First-principles data

amorphous zirconium aluminum strontium lanthanum oxynitride (Al/(Zr+Al+Sr+La) = 0.17, Sr/(Zr+Al+Sr+La) = 0.14, La/(Zr+Al+Sr+La) = 0.05, N/(N+O) = 0.38) was studied in r2SCAN+rVV10 (remark: a learned potential made the glass), where its mean Born charge of Al equals 2.82 e, its mean Born charge of La equals 4.21 e, its mean Born charge of N equals -3.11 e, its mean Born charge of O equals -2.52 e, its mean Born charge of Sr equals 2.63 e and its mean Born charge of Zr equals 4.61 e. BaFePtO6 (No. 163) (antiferromagnetic order between adjacent (0001) planes) was studied in DFT (LDA) (remark: doubtful), where its electronic density of states near the Fermi level (within about 0.4 eV) equals 0.541 states/eV per atom. Within Boltzmann equation in r2SCAN, delafossite AgScO2 (No. 166) is found to have a wave-like tunneling fraction of the lattice thermal conductivity at 300 K from the Boltzmann transport equation with r2SCAN of 0.75 %, a highest-to-lowest directional ratio of lattice thermal conductivity κl at 300 K obtained by solving the BTE with r2SCAN force constants of 1.36, a lowest principal lattice thermal conductivity at 300 K from the phonon Boltzmann equation with r2SCAN force constants of 21.19 W/m-K, a ⟨Γ/ω⟩ (phonon BTE, r2SCAN, 300 K) of 3.98 %, a mean κ_lat at T = 300 K obtained by solving the phonon Boltzmann equation with r2SCAN force constants of 23.77 W/m-K and a direction-averaged κL (r2SCAN, 300 K, 50 nm grains) of 12.1 W/m-K. KLi2PS4 (No. 121) was studied in DFT-HSE06, where its theoretical minimum direct band gap equals 3.53 eV and its theoretical band gap in the presence of spin-orbit coupling equals 3.52 eV. SrNi(CO3)2 (R-3) was studied in r2SCAN+U, where its magnetic moment per atom equals 0.00 μ_B/atom. HfSn3O5 (No. 54) was studied in r2SCAN+rVV10, where its atomic volume equals 15.1 Å³/atom. Within DFT-r2SCAN, Sc4ZnC2Sb (P-6m2) is found to have a DOS(EF) (with SOC) of 0.38 per eV per atom. LaNi2S4 (No. 88) (spin-paired calculation) was studied in DFT-PBEsol (remark: doubtful: the cells may differ in a second way, such as a distortion that only some of them made, so their differences needn't come from the stated change), where its energy with respect to the ferromagnetically initialized state equals 10.87 meV per Ni atom. cubic ScAl3 (100) on top of tetragonal AgAlS2 (101) was studied in r2SCAN+rVV10, where its smallest cross-interface atomic separation equals 2.31 Å and its interface dipole equals -0.32 eV. BaAlSi5O2N7 (No. 1) was studied in AFQMC on cohesion (with the RPA's size correction), where its E_coh (AFQMC) equals 6.07 eV per atom and its correlation fraction of the cohesive energy (E_coh^corr/E_coh) equals 34.5 %. Within DFT-PBEsol, K2PtO2 (No. 36) (remark: without LO-TO splitting) is found to have a highest-frequency Γ mode without LO–TO splitting of 542 cm^-1. argyrodite-type Ag7TaS6 (No. 7) was studied in DFT-r2SCAN, where its bulk modulus under hydrostatic loading equals 33.7 GPa. La5ScP6 (C2/m) was studied in PET-OMAD-S (machine-learned potential), where its formation energy equals -1.40 eV per atom. Na2Cr3Hf4Si3O24 (No. 2) was studied in DFT-r2SCAN, where its modulus of elasticity in shear equals 30 GPa and its Young modulus equals 74 GPa. Within DFT-r2SCAN, Nd2MoO4(SeO3)2 (P-1) (at 600 K) is found to have an ω at 50% κph accumulation of 44 cm^-1 and an ω at 90% κph accumulation of 172 cm^-1. Within DFT-PBEsol, Zr6GeBi2(10-10) surface (No. 189) (19.8 Å slab) is found to have an electronic density of states near the Fermi level (within about 0.2 eV) of 0.694 states/eV per atom. Within r2SCAN+rVV10, Sn2TeSe3 (Pm) (at 300 K) is found to have a median free path of the heat carriers of 27 nm, a median group velocity vg of the heat carriers of 2.1 km s⁻¹ and a median τ of heat-carrying phonons of 11 ps. TbSeBr (No. 59) was studied in DFT-PBEsol, where its PBEsol bandgap without the f bands for the valence state in the Hubbard-I approximation equals 2.1 eV. Within DFT-r2SCAN, Mg3Pt2 (No. 164) is found to have a Pt 5d PDOS at EF (states/eV/Pt atom) of 0.18. Mo2SSe2Te (No. 6) (+2% (001) biaxial strain, out-of-plane dimension fixed) was studied in SevenNet-l3i5+D3(BJ) (machine-learned potential), where its lowest q = 0 optical phonon frequency ν_opt (minus sign if imaginary) equals 78.19 cm^-1. AgSn4Se8 (No. 166) was studied in r2SCAN+rVV10, where its shortest Sn–Se distance equals 2.73 Å and its shortest Ag–Se distance equals 2.75 Å. Within DFT-r2SCAN, Y12Fe6Ga (Im-3) is found to have a formation energy of 0.01 eV per atom. Within r2SCAN+rVV10, Ca4LaAsSe4 (No. 87) is found to have a bulk modulus K of 56 GPa. Within r2SCAN with spin–orbit coupling, n-type carriers in CaZnSn (No. 186) (remark: The undoped crystal's own electrons and holes change the coefficient by 10 μV/K or more up to 10²⁰ per cm³ at 300 K, up to 10²¹ at 600 K and up to 10²¹ at 900 K, and the second set's often at heavier doping and lower temperature too. Those values hang on the overlap, and on giving electrons and holes the same relaxation time. r2SCAN can close a real gap) is found to have a thermopower at 300 K for a doping level of 1e+18 cm⁻³ of -17 μV/K, a thermopower at 300 K for a doping level of 1e+19 cm⁻³ of -17 μV/K, a thermopower at 300 K for a doping level of 1e+20 cm⁻³ of -19 μV/K and a thermopower at 300 K for a doping level of 1e+21 cm⁻³ of -25 μV/K.